* Ba3BiAs in Pnma, orthorhombic: r²SCAN+rVV10 cell volume V (Z = 4) 893.2 Å³
* SrPd2P2 in P4/mmm, tetragonal: HSE06 cell volume 88.80 Å³, number of atoms in the cell 5, volume per atom 17.76 Å³
* Ag2Pt5Cu in I4/mmm, tetragonal: r²SCAN+SOC conventional cell volume (Z = 2) 244.2 Å³
* C14 ZrAl2: r²SCAN unit-cell volume (12 atoms) 210.6 Å³
* LuP2O4Cl in P4/mmm, tetragonal: MACE-MPA-0 (machine-learned potential) cell volume V 99.30 Å³, number of atoms in the cell 8, volume per atom 12.41 Å³
* Sr2GaTaO6 in I4/m, tetragonal: r²SCAN unit cell volume 246.5 Å³, number of atoms in the cell 20, volume per atom 12.33 Å³
* MgVO2S in P4/mmm, tetragonal: PBE cell volume V (5 atoms) 69.02 Å³
* MgPd2Zn in P4/mmm, tetragonal: HSEsol+SOC unit cell volume (4 atoms) 57.49 Å³, volume per atom 14.37 Å³
* HfPdRuGa in F-43m, cubic: MACE-MPA-0 (machine-learned potential) conventional cell volume 252.1 Å³, number of atoms in the cell 16
* In2BiAs in I-42d, tetragonal: r²SCAN+rVV10 unit cell volume (Z = 4) 521.6 Å³, volume per atom 32.60 Å³
* Mg2Zn2TeSe3 in Cm, monoclinic: SevenNet-0 (machine-learned potential) volume of the conventional unit cell 428.7 Å³, number of atoms in the cell 16, volume per atom 26.79 Å³
* Pb7HgSe7Te in P3m1, trigonal: r²SCAN cell volume V 579.3 Å³, number of formula units Z 1
* Zn2Fe2Ir2O9 in P-3c1, trigonal: PBE+U cell volume 325.2 Å³, number of formula units Z 2
* GaNbO4 in P21/c: MACE-MPA-0 (machine-learned potential) unit cell volume 123.8 Å³, number of formula units Z 2
* RuAl2B6 in R-3m: PBE unit cell volume (hexagonal axes) 232.4 Å³, number of atoms in the cell 27, volume per atom 8.608 Å³
* KAsSeTe in R3m: PET-MAD-S 1.6 (machine-learned potential) conventional cell volume (hexagonal axes) 352.3 Å³, number of atoms in the cell 12